Simulation summary

At the rev-vdW-DF2 level, a sheet of Pt3PdS8 in R-3m (1 layer) shows a cleaving energy of 0.31 J m-2.
At the LDA level, a sheet of SnSe in P21/m (1 layer) (remark: doubtful: the cells may differ in a second way, such as a distortion that only some of them made, so their differences needn't come from the stated change) shows a cleaving energy of 0.41 J m-2.
At the r2SCAN+D3(BJ) level, a sheet of ZrTe3 in P21/m (2 layers) (remark: doubtful) shows a cleaving energy of 0.37 J m-2.
According to rev-vdW-DF2, a 2D form of InSiTe3 in P-31m (N = 2 layers) has a cleaving energy of 0.30 J m-2.